Computed values

Sc2Si (scandium silicide) [P4/nmm] / DFT (r2SCAN) / compression modulus 85 GPa
half-Heusler TiNiGe [F-43m] / DFT (LDA) / compression modulus 175 GPa
BaSrZrNbO6 [F-43m] / r2SCAN+rVV10 / compression modulus 180 GPa
Cu2GeSe2Te [Imm2] / PET-OMat-S (machine-learned potential) / compression modulus 56 GPa